At the r2SCAN+rVV10 shifted to the HSE06 gap level, In4SnSe4 in No. 205 shows a direct-transition absorption coefficient α(589 nm) of 4.3 per μm and an ideal PCE at 0.5 μm absorber thickness (direct transitions only) of 27.1 %.

According to r2SCAN meta-GGA, CaNiSn in No. 14 has a first-neighbor distance r(Ni–Sn) of 2.46 Å and a first-neighbor distance r(Ca–Ni) of 2.83 Å.

According to r2SCAN meta-GGA, Co5Ga6(123) in No. 71 has an E_vac − EF of 4.72 eV.

At the r2SCAN meta-GGA level, La2Ni3Ge5 in No. 72 shows a first-neighbor distance r(Ni–Ge) of 2.39 Å and a first-neighbor distance r(La–Ge) of 3.02 Å.